{"compound": "CuPt2Rh", "space_group": "R-3m", "method": "r2SCAN + spin-orbit coupling", "orbital moments (spins along c, Cu) [μB]": 0.001, "orbital moments (spins along a, Cu) [μB]": -0.006}
{"compound": "BiInTe", "space_group": "Pnma", "method": "r2SCAN+rVV10", "vibrational free energy (50 K) [meV/atom]": 15, "vibrational free energy (100 K) [meV/atom]": 6, "vibrational free energy (200 K) [meV/atom]": -27, "vibrational free energy (298 K) [meV/atom]": -72, "vibrational free energy (600 K) [meV/atom]": -255, "vibrational free energy (1000 K) [meV/atom]": -558}
{"compound": "hexagonal NdGa2(10-11) deposited on orthorhombic Sr2PdO3(001)", "method": "r2SCAN+rVV10", "remark": "this method failed a lab check: work of separation", "work of separation [J/m²]": 1.09}
{"compound": "monoclinic HfO2", "space_group": "P21/c", "system": "Ca on Hf's site next to Lu on Hf's site", "method": "r2SCAN", "remark": "the host may rearrange around Ca_Hf–Lu_Hf(-1)", "transition level above valence band (-1/-3) [eV]": 0.80}
{"compound": "Ba2O6TaTi", "space_group": "Fm-3m", "method": "PBEsol", "energy of formation [eV/atom]": -3.16}
{"compound": "BiSb2Se5", "space_group": "Pnnm", "method": "r2SCAN+rVV10", "net moment [μB/atom]": 0.00}
{"compound": "hexahydroborite (Ca[B(OH)4]2·2H2O)", "method": "HSE06", "calculated least direct gap [eV]": 7.52, "calculated band gap with spin-orbit coupling [eV]": 7.52}
{"compound": "Cu5(SeO3)4Cl2", "space_group": "P21/c", "method": "r2SCAN", "calculated band gap [eV]": 1.21}